First-principles data

Be2PN3 (space group Cmc21)
functional: r²SCAN
isochoric specific heat at 298 K: 0.798 J/(g K)

ZnSnAsP (space group Cc)
functional: r²SCAN
isochoric specific heat at 298 K: 0.317 J/(g K)